{"formula": "MnPtHfO6", "sg": "P4_2nm, No. 102", "xc": "r2SCAN+U and HSE06", "highest longitudinal-optic (LO) polar mode frequency [cm⁻¹]": 781}
{"formula": "KIn(C2O4)2·4H2O", "sg": "I4_1/a, No. 88", "xc": "r2SCAN and r2SCAN+rVV10", "highest longitudinal-optic (LO) polar mode frequency [cm⁻¹]": 3671}
{"formula": "SrCuF4", "sg": "Cmc2_1, No. 36", "xc": "r2SCAN and HSE06", "highest longitudinal-optic (LO) polar mode frequency [cm⁻¹]": 570}
{"formula": "half-Heusler NbIrGe", "sg": "F-43m, No. 216", "xc": "r²SCAN", "highest longitudinal-optic (LO) polar mode frequency [cm⁻¹]": 265}
{"formula": "Gd2W2O9", "sg": "P-1, No. 2", "xc": "r2SCAN and HSE06", "highest longitudinal-optic (LO) polar mode frequency [cm⁻¹]": 938}
{"formula": "Sr2Ca2Sb2S", "sg": "I4/mmm", "xc": "r2SCAN and r2SCAN+rVV10", "highest longitudinal-optic (LO) polar mode frequency [cm⁻¹]": 432}
{"formula": "delafossite CuFeO2", "sg": "R-3m, No. 166", "xc": "r2SCAN+U and PBEsol+U", "highest longitudinal-optic (LO) polar mode frequency [cm⁻¹]": 672}
{"formula": "Ba3NiRu2O9", "sg": "P6_3/mmc, No. 194", "xc": "r2SCAN+U and PBEsol+U", "highest longitudinal-optic (LO) polar mode frequency [cm⁻¹]": 708}